Computed values

B2Cs2O6Th in R-3m by r2SCAN meta-GGA -> B 2p orbital occupancy per atom 1.0, VBM-referenced center of mass of the occupied B 2p partial DOS -4.01 eV, O 2p orbital occupancy per atom 4.9, VBM-referenced center of mass of the occupied O 2p partial DOS -2.43 eV
CuGeNO in Pmc2_1 by r2SCAN meta-GGA -> Cu 3d orbital occupancy per atom 9.7, VBM-referenced center of mass of the occupied Cu 3d partial DOS -2.23 eV, Ge 4s orbital occupancy per atom 0.6, VBM-referenced center of mass of the occupied Ge 4s partial DOS -9.69 eV, Ge 4p orbital occupancy per atom 1.1, VBM-referenced center of mass of the occupied Ge 4p partial DOS -6.52 eV
Ca2O6PuZn in P2_1/c by r²SCAN+U -> Zn 3d orbital occupancy per atom 9.9, VBM-referenced center of mass of the occupied Zn 3d partial DOS -5.03 eV, Pu 6d orbital occupancy per atom 1.7, VBM-referenced center of mass of the occupied Pu 6d partial DOS -3.83 eV, Pu 5f orbital occupancy per atom 4.7, VBM-referenced center of mass of the occupied Pu 5f partial DOS -2.11 eV
Bi3La4O2Sr2 in I4/mmm by r²SCAN+rVV10 -> Bi 6p orbital occupancy per atom 4.1, centre of gravity of the occupied Bi 6p states with respect to the Fermi energy -2.47 eV, O 2p orbital occupancy per atom 4.8, centre of gravity of the occupied O 2p states with respect to the Fermi energy -4.99 eV
C16H14CdN4O2Se2 in P2_1/c by r²SCAN+rVV10 -> Cd 4d orbital occupancy per atom 10, VBM-referenced center of mass of the occupied Cd 4d partial DOS -6.99 eV, C 2p orbital occupancy per atom 2.7, VBM-referenced center of mass of the occupied C 2p partial DOS -5.04 eV, O 2p orbital occupancy per atom 4.6, VBM-referenced center of mass of the occupied O 2p partial DOS -3.35 eV
ScRuPtZn in Pmmm by r2SCAN meta-GGA -> Zn 3d orbital occupancy per atom 9.9, centre of gravity of the occupied Zn 3d states with respect to the Fermi energy -6.94 eV
P12Sn3Sr14 in R3 by r²SCAN+rVV10 -> Sn 5s orbital occupancy per atom 1.4, VBM-referenced center of mass of the occupied Sn 5s partial DOS -7.56 eV, Sn 5p orbital occupancy per atom 2.5, P 3p orbital occupancy per atom 4.7, VBM-referenced center of mass of the occupied P 3p partial DOS -1.48 eV
Rb3Te2Tl in Ibam by r²SCAN+rVV10 -> Rb 4p orbital occupancy per atom 6.0, VBM-referenced center of mass of the occupied Rb 4p partial DOS -11.72 eV, Tl 6s orbital occupancy per atom 1.9, VBM-referenced center of mass of the occupied Tl 6s partial DOS -5.24 eV, Tl 6p orbital occupancy per atom 1.3, Te 5s orbital occupancy per atom 1.8